Calculated properties

- rhombohedral Ga1 Ir2 Y4 (space group R-3m, rhombohedral): r2SCAN states at the Fermi level 0.52 per eV per atom
- trigonal O6 Sn1 Sr1 Te1 (space group P312, trigonal), O-site N: HSE06 transition level above valence band (+1/0) 1.14 eV, transition level below conduction band (+1/0) 3.45 eV, transition level above valence band (0/-1) 3.00 eV, transition level below conduction band (0/-1) 1.59 eV
- post-perovskite iron(III) oxide: r2SCAN+U (remark: elastically unstable) density 5.55 g/cm³; vs experiment: Fe2O3 (hematite, R-3c): density = 5.2 g/cm³ (298 K)
- Sr2ZnZrS5 (space group Cmc21): HSE06 + spin-orbit coupling undoped Seebeck coefficient (a, 900 K) -698 μV/K, undoped Seebeck coefficient (b, 900 K) 967 μV/K
- monoclinic ordered VI0.5Br1.5 (space group C2/m, monoclinic): r2SCAN+U+rVV10 shifted to the HSE06 gap refractive index at long wavelengths 2.00, electronic permittivity 4.01, refractive index at 589 nm 2.05, birefringence at long wavelengths 0.066, birefringence at 589 nm 0.076, Abbe number 27
- alpha-NbO2 (space group I41/a), Nb vacancy, site 16f at 0.13 0.38 0.22: r2SCAN with HSE06 band edges (remark: further charges may be stable; The perfect crystal gains by a distortion that a defect or a carrier set off in another calculation, so it is probably unstable at 0 K, and these numbers are for the undistorted form) transition level above valence band (+3/-1) 0.95 eV
- hexagonal Pt3 Sc1 (space group P6_3/mmc, hexagonal): r2SCAN plasma frequency 3.96 eV, rms Fermi velocity 3.54 ×10⁵ m/s, resistivity times mean free path 11.8 ×10⁻¹⁶ Ω m², lowest plasma frequency 3.67 eV, highest plasma frequency 4.10 eV, resistivity times mean free path along best axis 10.9 ×10⁻¹⁶ Ω m²
- HoNi4P2 (space group P42/mnm): r2SCAN reflectance (450 nm) 40 %, reflectance (550 nm) 48 %, reflectance (633 nm) 53 %, reflectance (650 nm) 54 %
- C6N6O3 (space group P21/c), at 6 GPa: rVV10 theoretical smallest direct gap 3.276 eV
- monoclinic Br8 In1 Pb2 Pu1 (space group P2/m, monoclinic): r2SCAN+rVV10 theoretical band gap 0.81 eV
- Ba4SSe3 (space group P4/mmm), on the lattice of Sr4SSe3: r2SCAN (remark: without LO-TO splitting) highest zone-center phonon 237 cm⁻¹
- rhombohedral In1 S8 Ti4 (space group R-3m, rhombohedral): r2SCAN interband ε2 (0.5 eV) 11, interband ε2 (0.75 eV) 13, interband ε2 (1 eV) 15, interband ε2 (1.25 eV) 14, interband ε2 (1.5 eV) 9.4, interband ε2 (2 eV) 11
- tetragonal Li1 Pb4 Rh1 (space group I4/mcm, tetragonal): r2SCAN+rVV10, for the best-conducting or the mean polarisation energy of the lowest plasmon for the best-conducting or the mean polarisation 12.87 eV
- orthorhombic C12H20Si2 (space group C222_1, orthorhombic): r2SCAN+rVV10 electron mass (along c) 2.5 m_e, electron mass (along b) 2.6 m_e, electron mass (along a) 4.1 m_e
- orthorhombic boron monoselenide (space group Fmm2, orthorhombic): HSE06+BSE binding energy of the lowest direct exciton 0.321 eV, energy of the lowest bright exciton 3.660 eV, refractive index at 589 nm with excitons 2.770
- monoclinic C3 Hf2 V2 (space group C2/m, monoclinic): r2SCAN bulk modulus 215 GPa